DFT results

- CaGdGa3O7 [Cmm2]: r2SCAN unit cell volume 642.2 Å³, number of formula units Z 4